Calculated properties

1. PtAu (space group P-6m2, #187): r2SCAN meta-GGA cell volume V 32.86 Å³, number of formula units Z 1, volume per atom 16.43 Å³
2. KBa₂Cu₃P₃ (space group P-6m2, #187): r²SCAN+rVV10 cell volume V (9 atoms) 205.0 Å³
3. LaZnGe (space group P6/mmm, #191): MACE-MPA-0 (machine-learned potential) cell volume V (Z = 2) 144.4 Å³, volume per atom 24.06 Å³
4. pyrochlore Sc2Si2O7 (space group Fd-3m): r²SCAN0 cell volume V 786.7 Å³, number of formula units Z 8, volume per atom 8.940 Å³